Computed values

[MACE-MPA-0 (machine-learned potential)] BaFeLaMg2 in #123, -2% biaxial strain parallel to (001): energy relative to the unstrained cell = 5.011 meV/atom, mean in-plane stress, positive in tension = -1.431 GPa
[r²SCAN] Ga3N3Sc2V4 in #15: resistivity times mean free path along worst axis = 106 ×10⁻¹⁶ Ω m²
[r2SCAN+rVV10 with HSE06 band edges] Fd-3m HfMo2(100) on Cmc21 Bi2SiO5(100) (remark: this method failed a lab check: a barrier's change between two metals on one substrate): electron barrier = 0.656 eV, hole barrier = 3.08 eV
[r²SCAN] Ca4MgAl2Si3O14 in P1: shear modulus = 46.5 GPa, Young's modulus = 121 GPa, Poisson ratio = 0.30, density = 3.00 g/cm³, hydrostatic bulk modulus = 99.5 GPa, universal anisotropy index = 0.59 [observed: Ca4MgAl2Si3O14 (melilite, P-421m): density 2.95 g/cm³]
[r2SCAN+rVV10] C20H24 in #148: distance to the next valence band = 0.00 eV
[GGA-PBEsol] CoMo6Ru in #200, using the V6RuCo cell parameters (remark: doubtful): density of states within about 0.2 eV of the Fermi level = 1.135 states/eV per atom
[r²SCAN] Cu2InGaO4 in P-3m1: electron Frohlich coupling = 0.901, electron polaron binding = 56 meV, electron polaron mass = 0.57 m_e, hole Frohlich coupling = 2.63, hole polaron binding = 170 meV, hole polaron mass = 6.4 m_e
[r²SCAN] Ti2PtGa in P4/mmm: quadrupole coupling size (Ga) = 25.1 MHz, highest NQR line (Ga) = 12.6 MHz
[r²SCAN] Nb4N5/6H-SiC(0001) Schottky junction: interface energy = 0.72 J/m²
[r2SCAN+rVV10] Am3Bi in #194: field gradient Vzz (Bi) = 2.80 ×10²¹ V/m², field gradient's asymmetry (Bi) = 0.00, quadrupole coupling size (Bi) = 28.6 MHz, highest NQR line (Bi) = 4.77 MHz
[r2SCAN+rVV10 shifted to the HSE06 gap] Cl2F2RbSb in #13: refractive index at long wavelengths = 1.79, electronic permittivity = 3.20, refractive index at 589 nm = 1.83, birefringence at long wavelengths = 0.281, birefringence at 589 nm = 0.324, Abbe number = 25
[HSE] Na2Mg(SeO4)2·2H2O in #2: electronic permittivity = 2.48, refractive index = 1.58, birefringence = 0.043, reflectance below the gap = 0.050, electronic polarisability = 16.2 Å³ per formula unit